Simulation summary

With r2SCAN, we obtain for the HfTaRe(110) surface (#74) a γ_surf of 3.19 J/m2.

Calculations on Y₂Rh₅InGa₂ (#127) with r2SCAN yield a ρλ along the worst axis of 29.5 ×10⁻¹⁶ Ω m².

Calculations on BaSrAl₂Ga₂O₈ (#147) (biaxial ε_∥ = -0.5%, (0001) plane) with PET-MAD-S 1.6 (machine-learned potential) yield an atomic volume of 13.9 Å³ per atom.

Calculations on glassy B₂₅C₆₅N₁₀ (at.%, density 2.802 g/cm³) with r2SCAN+rVV10 (remark: a learned potential made the glass) yield a pressure in the simulation cell of 8.7 GPa.

Calculations on Sb₂TeS₂ (#160) with r2SCAN with spin–orbit coupling (remark: The undoped crystal's own electrons and holes change the coefficient by 10 μV/K or more up to 10¹⁸ per cm³ at 600 K and up to 10¹⁹ at 900 K, and the second set's often at heavier doping and lower temperature too. Those values hang on the gap, and on giving electrons and holes the same relaxation time. r2SCAN usually makes a gap too narrow. HSE06 gives these bands a gap of 0.70 eV) yield a 600 K thermoelectric power (TEP) without doping of 85 uV/K and a 900 K thermoelectric power (TEP) without doping of 67 uV/K.

With r2SCAN+rVV10, we obtain for La₆Sb₂TeSe₃ (#12) an average partial charge on lanthanum by Bader partitioning of 1.55 e, an average partial charge on antimony by Bader partitioning of -1.69 e, an average partial charge on tellurium by Bader partitioning of -1.40 e and an average partial charge on selenium by Bader partitioning of -1.51 e.

Calculations on Rb3Pu(AsO4)2 (C2/m) with r2SCAN yield an energy above the ground-state hull of 27 meV/atom, an atomization energy per atom of 4.55 eV atom⁻¹, a ρ_calc of 5.11 g/cm³ and a formation energy with SOC of -2.112 eV atom⁻¹.

With r2SCAN, we obtain for Ca₂AlSn₂ (#12) an average Bader volume of Ca of 15.9 Å^3, an average Bader volume of Al of 18.5 Å^3 and an average Bader volume of Sn of 43.1 Å^3.

With r2SCAN, we obtain for SrMg2Ag4 (I4/mmm) (+3% uniaxial strain along [110], other dimensions held) a ⟨d_NN⟩ of 2.880 Å, a minimum first-shell distance around Ag of 2.826 Å and a d_max from Ag to its first coordination shell of 3.503 Å.

Calculations on HgCdS₂ (#122) (temperature: 300, grain: 50, mass of: Hg, mass: 112.4) with Boltzmann equation in PET-MAD, on a structure that the potential relaxed and DFT didn't, with Hg's mass set to 112.4 yield an average lattice thermal conductivity at 300 K from the Boltzmann transport equation (machine-learned potential, mass of one element changed) of 1.01 W/m·K, a largest eigenvalue of the κ_l tensor at 300 K (Peierls–Boltzmann equation, machine-learned force field, mass of one species rescaled) of 1.10 W/m·K, a phonon thermal conductivity κ_ph in the lowest-κ direction at 300 K, from the Boltzmann equation with an ML potential and a modified mass for one element of 0.97 W/m·K, a ratio of maximum to minimum directional lattice thermal conductivity at 300 K from the Boltzmann transport equation with a machine learning potential and a modified atomic mass for one element of 1.14, an average isotopically pure lattice thermal conductivity at 300 K (BTE, machine-learning potential, atomic mass of one element changed) of 1.02 W/m·K and a mean frequency-normalised phonon broadening at 300 K from Boltzmann transport using an ML force field with one element's atomic mass artificially changed of 6.32 %.

With r2SCAN, we obtain for Y2AgAu (P4/mmm) a n(Y 4d) per atom summed over filled states of 2.1, a centroid of the occupied Y 4d PDOS (E_F = 0) of -2.23 eV, a n(Ag 4d) per atom summed over filled states of 9.7, a centroid of the occupied Ag 4d PDOS (E_F = 0) of -5.30 eV, a n(Au 5d) per atom summed over filled states of 9.6 and a centroid of the occupied Au 5d PDOS (E_F = 0) of -4.96 eV.

Calculations on the TaAuAl(001) surface (#129) (t_film = 8.7 Å) with r2SCAN+SOC yield a WF of 4.53 eV.

Calculations on Sr3BN3 (P4/mmm) (at 600 K) with r2SCAN yield a phononic part of the thermal conductivity for heat flow along the crystallographic a axis of 2.5 W/m·K, a lattice thermal conductivity along the b axis of 2.5 W/m·K and a κ_L along c of 1.7 W/m·K.

Calculations on Li₆BiP (#166) with r2SCAN shifted to the HSE06 gap with spin–orbit coupling yield a calculated absorption threshold measured from the band-gap energy of 1.64 eV, a direct-transition absorption onset at α = 10 × 10⁴ cm⁻¹ of 2.73 eV, an absorption coefficient at 589 nm from direct transitions of 0.92 per μm and a limiting efficiency of a 0.5-micrometre-thick solar cell based on the direct absorption spectrum of 2.6 %.

Calculations on Yb₂O₂(SO₄) (#15) with HSE06 yield a calculated direct gap E_g^dir of 4.28 eV.

With mBEEF, we obtain for Ni5Sn (R32) a calculated bandgap energy of 0.00 eV.

Calculations on C14H9BrN2 (P21) with HSE06 yield a calculated bandgap energy of 3.24 eV.

With RPBE, we obtain for C14 HfAl₂ an atomic volume of 17.7 Å³ per atom.

Calculations on MgSc2Co (P4/mmm) with r2SCAN+rVV10 yield a largest atomic spin magnetic moment of 1.435 μ_B.

With SCAN+rVV10, we obtain for the Pb₃SeTe₂(110) surface (#129) (t_film = 9.6 Å) a valence band maximum below the vacuum level of 4.62 eV.

With optB86b-vdW, we obtain for Ta₂Te₃ (#12) a total magnetic moment per atom of 0.00 μ_B/atom.

With HSE06 with spin–orbit coupling, we obtain for electrons in BaNiO3-type barium zirconium selenide a thermoelectric power (TEP) at 600 K with doping of 1e+18 per cubic centimetre of 5 uV/K, a thermoelectric power (TEP) at 600 K with doping of 1e+19 per cubic centimetre of -48 uV/K and a thermoelectric power (TEP) at 600 K with doping of 1e+20 per cubic centimetre of -101 uV/K.

Calculations on CsRbO₂ (#20) (ordering with C2 symmetry, 75% of pairs unlike) with r2SCAN yield an atomic volume of 24.3 Å³ per atom.

Calculations on Ta₇Co (#200) with r2SCAN yield an atomic volume of 17.3 Å³ per atom.